NaNpTeSe (R3m)
functional: r²SCAN+rVV10
unit cell volume (hexagonal axes, Z = 3): 355.1 Å³

Mo₄S₃Se₅ (Pm)
functional: PET-OMAD-S+D3(BJ) (machine-learned potential)
unit cell volume: 214.3 Å³
number of formula units Z: 1
volume per atom: 17.86 Å³